First-principles data

monoclinic AgZnGaSe3 (Cm, #8); HSE06+SOC; intrinsic conductivity per unit relaxation time (σ/τ) along the best-conducting principal axis at T = 900 K: 0.0090 ×10¹⁸ per Ω m s; relaxation-time-normalized conductivity at 900 K (undoped, second-highest principal value): 0.0055 ×10¹⁸ per Ω m s; undoped σ/τ along the least conducting axis at 900 K: 0.0047 ×10¹⁸ per Ω m s
monoclinic AgGaOS (P21/c, #14); r²SCAN+SOC (remark: The undoped crystal's own electrons and holes change the coefficient by 10 μV/K or more up to 10¹⁸ per cm³ at 900 K, and the second set's often at heavier doping and lower temperature too. Those values hang on the gap, and on giving electrons and holes the same relaxation time. r2SCAN usually makes a gap too narrow. HSE06 gives these bands a gap of 1.91 eV); intrinsic conductivity per unit relaxation time (σ/τ) along the best-conducting principal axis at T = 900 K: 0.0076 ×10¹⁸ per Ω m s; relaxation-time-normalized conductivity at 900 K (undoped, second-highest principal value): 0.0058 ×10¹⁸ per Ω m s; undoped σ/τ along the least conducting axis at 900 K: 0.0056 ×10¹⁸ per Ω m s